First-principles data

PET-MAD-S 1.6 (machine-learned potential) predicts that hcp silver ((0001) biaxial strain, ε∥ = +1%, ε⊥ = 0) has a lowest zone-center optical phonon frequency (negative if imaginary) of 65.48 1/cm. DFT-r2SCAN gives Na8Ga26N25 [P3m1] a formation energy of -0.51 eV/atom. DFT-PBE gives ordered Cd0.5Hg0.5S [P3m1, no. 156] (+2% axial strain in the [0001] direction) an energy relative to the unstrained structure of 2.022 meV atom⁻¹ and a uniaxial normal stress (compression negative) of 1.282 GPa. PBE, for the best-conducting or the mean polarisation predicts that Ga2Pt2Y [I4/mmm, no. 139] (wavelength: 633, thickness: 10) has a lowest plasmon excitation energy (polarization-averaged or polarized along the best-conducting direction) of 14.04 eV.